Simulation summary

crystal; symmetry; case; method; remark; result
Cu3Cr8SnS16; R3m, rhombohedral; 600 K; r2SCAN; "metallic, and in good metals electrons carry most of the heat; the lattice part leaves out scattering by electrons, so may be too high"; "lattice thermal conductivity (κ_l) along [100] 5.4 W/(m·K); LTC along the b-axis 5.4 W/(m·K); lattice thermal conductivity along the c axis 5.7 W/(m·K)"
Mo2NiB2 (100) surface; P4/mbm, tetragonal; spin-unpolarized; r2SCAN; -; workfunction 4.68 eV